Simulation summary

Within r²SCAN, TbMgCo<sub>4</sub> in F-43m, no. 216 is found to have an energy above hull of 24 meV/atom, a states at Fermi level of 1.08 per eV per atom, an unenhanced Sommerfeld coefficient of 15.18 mJ/(mol K²), a density of 8.06 g/cm³ and a net moment without 4f moments of 5.57 μB per formula unit.